Co (space group Im-3m) | DFT (PBEsol) | unit cell volume (2 atoms) 21.10 Å³ | volume per atom 10.55 Å³
STO (space group No. 74) | DFT (PBEsol) | unit cell volume (20 atoms) 236.1 Å³ | volume per atom 11.81 Å³
NiLuBC (space group No. 129) | DFT-LDA | unit cell volume 87.00 Å³ | number of atoms in the cell 8 | volume per atom 10.88 Å³
Y4Au3Sb (space group I4/mmm) | DFT-LDA | unit cell volume 361.6 Å³ | number of formula units Z 2 | volume per atom 22.60 Å³
Cu9Ag (space group No. 12) | DFT (PBEsol) | unit cell volume (Z = 2) 237.6 Å³
CuBO2 (space group No. 70) | r2SCAN meta-GGA | unit cell volume (256 atoms) 3789 Å³
RuTaLiSi (space group No. 216) | rMS-RPBEl | unit cell volume 217.5 Å³ | number of formula units Z 4
rock-salt gallium arsenide (space group No. 225) | DFT (PBE) | unit cell volume 157.4 Å³ | number of atoms in the cell 8